According to DFT-HSE06, vanadium-site Mo in ScVTe₂O₈ in P2₁/c, No. 14 has a (+/0) thermodynamic transition level above the valence band edge of 3.25 eV, a (+/0) thermodynamic transition level below the conduction band edge of 0.75 eV, a (0/-) thermodynamic transition level above the valence band edge of 3.77 eV and a (0/-) thermodynamic transition level below the conduction band edge of 0.22 eV.

At the DFT-r2SCAN level, Ni₂AuSe₃ in P-3m1, No. 164 shows a magnetization M of 0.0 μ_B/atom.